Ag3WO3F3 (R3), holes | HSE06+SOC | thermopower S with 1e+18 carriers/cm³ at 300 K 708 μV K⁻¹ | thermopower S with 1e+19 carriers/cm³ at 300 K 510 μV K⁻¹ | thermopower S with 1e+20 carriers/cm³ at 300 K 312 μV K⁻¹ | thermopower S with 1e+21 carriers/cm³ at 300 K 131 μV K⁻¹
GaTiSbO$_{6}$ (P4$_{2}$nm, no. 102), holes | HSE06+SOC | thermopower S with 1e+18 carriers/cm³ at 300 K 546 μV K⁻¹ | thermopower S with 1e+19 carriers/cm³ at 300 K 349 μV K⁻¹ | thermopower S with 1e+20 carriers/cm³ at 300 K 163 μV K⁻¹ | thermopower S with 1e+21 carriers/cm³ at 300 K 43 μV K⁻¹
cubic lanthanum gallium oxide, conduction electrons | r2SCAN+SOC | thermopower S with 1e+18 carriers/cm³ at 300 K -492 μV K⁻¹ | thermopower S with 1e+19 carriers/cm³ at 300 K -297 μV K⁻¹ | thermopower S with 1e+20 carriers/cm³ at 300 K -123 μV K⁻¹ | thermopower S with 1e+21 carriers/cm³ at 300 K -30 μV K⁻¹
Sn5TeS4 (C2/m), holes | HSE06+SOC | thermopower S with 1e+19 carriers/cm³ at 300 K 111 μV K⁻¹ | thermopower S with 1e+20 carriers/cm³ at 300 K 45 μV K⁻¹
SmBi2O4Cl (P4/mmm), electrons | r2SCAN+SOC | thermopower S with 1e+18 carriers/cm³ at 300 K -352 μV K⁻¹ | thermopower S with 1e+19 carriers/cm³ at 300 K -168 μV K⁻¹ | thermopower S with 1e+20 carriers/cm³ at 300 K -49 μV K⁻¹
Pt$_{2}$NiGe (Fmmm, no. 69), holes | r2SCAN+SOC (remark: The undoped crystal's own electrons and holes change the coefficient by 10 μV/K or more up to 10²¹ per cm³ at 300 K, up to 10²¹ at 600 K and up to 10²¹ at 900 K, and the second set's often at heavier doping and lower temperature too. Those values, of which some even have their sign reversed, hang on the overlap, and on giving electrons and holes the same relaxation time. HSE06 gives these bands no gap) | thermopower S with 1e+18 carriers/cm³ at 300 K 24 μV K⁻¹ | thermopower S with 1e+19 carriers/cm³ at 300 K 25 μV K⁻¹ | thermopower S with 1e+20 carriers/cm³ at 300 K 29 μV K⁻¹ | thermopower S with 1e+21 carriers/cm³ at 300 K 51 μV K⁻¹
CaMg$_{2}$CrN$_{4}$ (Pmn2$_{1}$, no. 31), holes | HSE06+SOC | thermopower S with 1e+18 carriers/cm³ at 300 K 701 μV K⁻¹ | thermopower S with 1e+19 carriers/cm³ at 300 K 503 μV K⁻¹ | thermopower S with 1e+20 carriers/cm³ at 300 K 306 μV K⁻¹ | thermopower S with 1e+21 carriers/cm³ at 300 K 125 μV K⁻¹
CuGa$_{5}$S$_{8}$ (P-42m, no. 111), conduction electrons | HSE06+SOC | thermopower S with 1e+18 carriers/cm³ at 300 K -310 μV K⁻¹ | thermopower S with 1e+19 carriers/cm³ at 300 K -134 μV K⁻¹ | thermopower S with 1e+20 carriers/cm³ at 300 K -56 μV K⁻¹
Hg$_{4}$BeSe$_{5}$ (I-4, no. 82), conduction electrons | r2SCAN+SOC (remark: The undoped crystal's own electrons and holes change the coefficient by 10 μV/K or more up to 10¹⁸ per cm³ at 600 K and up to 10¹⁹ at 900 K, and the second set's often at heavier doping and lower temperature too. Those values hang on the gap, and on giving electrons and holes the same relaxation time. r2SCAN usually makes a gap too narrow. HSE06 gives these bands a gap of 0.50 eV) | thermopower S with 1e+18 carriers/cm³ at 300 K -85 μV K⁻¹ | thermopower S with 1e+19 carriers/cm³ at 300 K -42 μV K⁻¹
FeGeS (P2$_{1}$/c, no. 14), conduction electrons | r2SCAN+SOC (remark: The undoped crystal's own electrons and holes change the coefficient by 10 μV/K or more up to 10¹⁹ per cm³ at 600 K and up to 10²⁰ at 900 K, and the second set's often at heavier doping and lower temperature too. Those values hang on the gap, and on giving electrons and holes the same relaxation time. r2SCAN usually makes a gap too narrow) | thermopower S with 1e+18 carriers/cm³ at 300 K -621 μV K⁻¹ | thermopower S with 1e+19 carriers/cm³ at 300 K -424 μV K⁻¹ | thermopower S with 1e+20 carriers/cm³ at 300 K -233 μV K⁻¹ | thermopower S with 1e+21 carriers/cm³ at 300 K -84 μV K⁻¹
C$_{12}$H$_{12}$CdN$_{12}$ (P-1, no. 2), holes | HSE06+SOC (remark: The holes are so heavy that they may hop rather than move in bands, which the calculation assumes) | thermopower S with 1e+18 carriers/cm³ at 300 K 745 μV K⁻¹ | thermopower S with 1e+19 carriers/cm³ at 300 K 547 μV K⁻¹ | thermopower S with 1e+20 carriers/cm³ at 300 K 348 μV K⁻¹ | thermopower S with 1e+21 carriers/cm³ at 300 K 148 μV K⁻¹
Ga3O3(PO4) (R3m), electrons | r2SCAN+SOC | thermopower S with 1e+18 carriers/cm³ at 300 K -361 μV K⁻¹ | thermopower S with 1e+19 carriers/cm³ at 300 K -175 μV K⁻¹ | thermopower S with 1e+20 carriers/cm³ at 300 K -50 μV K⁻¹
luzonite (Cu$_{3}$AsS$_{4}$), holes | HSE06+SOC | thermopower S with 1e+18 carriers/cm³ at 300 K 578 μV K⁻¹ | thermopower S with 1e+19 carriers/cm³ at 300 K 381 μV K⁻¹ | thermopower S with 1e+20 carriers/cm³ at 300 K 196 μV K⁻¹ | thermopower S with 1e+21 carriers/cm³ at 300 K 62 μV K⁻¹
titanium disulphide (R-3m, no. 166), conduction electrons | HSE06+SOC | thermopower S with 1e+18 carriers/cm³ at 300 K -592 μV K⁻¹ | thermopower S with 1e+19 carriers/cm³ at 300 K -394 μV K⁻¹ | thermopower S with 1e+20 carriers/cm³ at 300 K -206 μV K⁻¹ | thermopower S with 1e+21 carriers/cm³ at 300 K -72 μV K⁻¹
lithium zinc orthogermanate (Pmn2$_{1}$, no. 31), holes | r2SCAN+SOC | thermopower S with 1e+18 carriers/cm³ at 300 K 760 μV K⁻¹ | thermopower S with 1e+19 carriers/cm³ at 300 K 562 μV K⁻¹ | thermopower S with 1e+20 carriers/cm³ at 300 K 366 μV K⁻¹ | thermopower S with 1e+21 carriers/cm³ at 300 K 184 μV K⁻¹
elemental selenium (C222$_{1}$, no. 20), conduction electrons | r2SCAN+SOC | thermopower S with 1e+18 carriers/cm³ at 300 K -588 μV K⁻¹ | thermopower S with 1e+19 carriers/cm³ at 300 K -393 μV K⁻¹ | thermopower S with 1e+20 carriers/cm³ at 300 K -220 μV K⁻¹ | thermopower S with 1e+21 carriers/cm³ at 300 K -88 μV K⁻¹
BaLa$_{2}$Se$_{4}$ (I-42d, no. 122), holes | r2SCAN+SOC | thermopower S with 1e+18 carriers/cm³ at 300 K 531 μV K⁻¹ | thermopower S with 1e+19 carriers/cm³ at 300 K 340 μV K⁻¹ | thermopower S with 1e+20 carriers/cm³ at 300 K 191 μV K⁻¹ | thermopower S with 1e+21 carriers/cm³ at 300 K 86 μV K⁻¹
Ba$_{2}$TbSbO$_{6}$ (Fm-3m, no. 225), conduction electrons | DFT-HSE06 | thermopower S with 1e+18 carriers/cm³ at 300 K -366 μV K⁻¹ | thermopower S with 1e+19 carriers/cm³ at 300 K -180 μV K⁻¹ | thermopower S with 1e+20 carriers/cm³ at 300 K -53 μV K⁻¹
ScInTe3 (Cmc21), holes | HSE06+SOC | thermopower S with 1e+18 carriers/cm³ at 300 K 358 μV K⁻¹ | thermopower S with 1e+19 carriers/cm³ at 300 K 176 μV K⁻¹ | thermopower S with 1e+20 carriers/cm³ at 300 K 77 μV K⁻¹
Ge$_{3}$Te$_{2}$Se (P-3m1, no. 164), holes | r2SCAN+SOC (remark: The undoped crystal's own electrons and holes change the coefficient by 10 μV/K or more up to 10¹⁸ per cm³ at 300 K, up to 10¹⁹ at 600 K and up to 10²⁰ at 900 K, and the second set's often at heavier doping and lower temperature too. Those values hang on the gap, and on giving electrons and holes the same relaxation time. r2SCAN usually makes a gap too narrow. HSE06 gives these bands a gap of 0.29 eV) | thermopower S with 1e+18 carriers/cm³ at 300 K 163 μV K⁻¹ | thermopower S with 1e+19 carriers/cm³ at 300 K 76 μV K⁻¹ | thermopower S with 1e+20 carriers/cm³ at 300 K 86 μV K⁻¹
Sr2Sb2O2Te3 (C2/m), electrons | HSE06+SOC | thermopower S with 1e+18 carriers/cm³ at 300 K -523 μV K⁻¹ | thermopower S with 1e+19 carriers/cm³ at 300 K -326 μV K⁻¹ | thermopower S with 1e+20 carriers/cm³ at 300 K -142 μV K⁻¹ | thermopower S with 1e+21 carriers/cm³ at 300 K -52 μV K⁻¹
PtSeS (P3m1, no. 156), holes | HSE06+SOC | thermopower S with 1e+18 carriers/cm³ at 300 K 465 μV K⁻¹ | thermopower S with 1e+19 carriers/cm³ at 300 K 271 μV K⁻¹ | thermopower S with 1e+20 carriers/cm³ at 300 K 110 μV K⁻¹ | thermopower S with 1e+21 carriers/cm³ at 300 K 35 μV K⁻¹
chalcopyrite ZnSnAs2 (I-42d), holes | r2SCAN+SOC (remark: The undoped crystal's own electrons and holes change the coefficient by 10 μV/K or more up to 10¹⁸ per cm³ at 600 K and up to 10¹⁹ at 900 K, and the second set's often at heavier doping and lower temperature too. Those values, of which some even have their sign reversed, hang on the gap, and on giving electrons and holes the same relaxation time. r2SCAN usually makes a gap too narrow. HSE06 gives these bands a gap of 0.71 eV) | thermopower S with 1e+18 carriers/cm³ at 300 K 429 μV K⁻¹ | thermopower S with 1e+19 carriers/cm³ at 300 K 240 μV K⁻¹ | thermopower S with 1e+20 carriers/cm³ at 300 K 98 μV K⁻¹ | thermopower S with 1e+21 carriers/cm³ at 300 K 39 μV K⁻¹
La$_{2}$Be$_{2}$GeO$_{7}$ (P-42$_{1}$m, no. 113), conduction electrons | r2SCAN+SOC | thermopower S with 1e+18 carriers/cm³ at 300 K -420 μV K⁻¹ | thermopower S with 1e+19 carriers/cm³ at 300 K -228 μV K⁻¹ | thermopower S with 1e+20 carriers/cm³ at 300 K -78 μV K⁻¹ | thermopower S with 1e+21 carriers/cm³ at 300 K -5 μV K⁻¹